Compound & Symmetry & Method & Result \\
\hline
AsP3 & Cm & r2SCAN+D3(BJ) & volume of the unit cell 177.6 Å³; number of atoms in the cell 8; volume per atom 22.20 Å³ \\
SnSrS$_2$ & P2$_1$/c & PET-OMat-S (machine-learned potential) & unit-cell volume (16 atoms) 439.4 Å³; volume per atom 27.46 Å³ \\